Computed values

Task: estimate the DFT-r2SCAN result for iron diboride (R-3m, #166).
Answer: volume of the conventional unit cell (hexagonal axes, 9 atoms) 70.56 Å³

Task: estimate the DFT-r2SCAN result for Sc4Co2PdZn (R-3m, #166).
Answer: volume of the conventional unit cell (hexagonal axes) 407.5 Å³, number of atoms in the cell 24 and volume per atom 16.98 Å³

Task: estimate the DFT-PBEsol result for Sc4RhPd2Ga (R-3m, #166).
Answer: volume of the conventional unit cell (hexagonal axes, Z = 3) 417.1 Å³ and volume per atom 17.38 Å³

Q: What does MACE-MPA-0 (machine-learned potential) give for ScVNi3N5 (Amm2)?
A: The volume of the conventional unit cell is 280.4 Å³, the number of atoms in the cell is 20 and the volume per atom is 14.02 Å³.

Task: estimate the DFT-PBEsol result for ZrTi2FeNi2 (P21/m, #11).
Answer: volume of the conventional unit cell 167.5 Å³ and number of atoms in the cell 12

Task: estimate the DFT-PBEsol result for Ga6PN3Sb2 (Cm).
Answer: volume of the conventional unit cell 451.1 Å³ and number of formula units Z 2

Q: What does SevenNet-0 (machine-learned potential) give for rhombohedral Ba2BiSbO6?
A: The volume of the conventional unit cell (hexagonal axes) is 487.6 Å³ and the number of atoms in the cell is 30.

Task: estimate the r²SCAN+rVV10 result for indium(I) chloride (Fm-3m, #225).
Answer: volume of the conventional unit cell (8 atoms) 252.3 Å³